Simulation summary

Task: estimate the r2SCAN meta-GGA result for tetragonal intermetallic SrIrSn$_3$ in I4mm.
Answer: plasma energy ħω_p 3.68 eV, r.m.s. Fermi speed 6.42 ×10⁵ m/s, product of resistivity and mean free path 24.1 ×10⁻¹⁶ Ω m², minimum unscreened plasma frequency 3.27 eV, maximum Drude plasma frequency 4.38 eV and ρλ product along the best axis 17.4 ×10⁻¹⁶ Ω m²